DFT results

We ran r2SCAN+rVV10 and r2SCAN on K2Au2SnS4 in P-1, #2 and found that its effective longitudinal optical phonon frequency is 17 meV.

We ran r2SCAN+rVV10 and r2SCAN on Tl5Se2Br in I4/mcm, #140 and found that its effective longitudinal optical phonon frequency is 14 meV.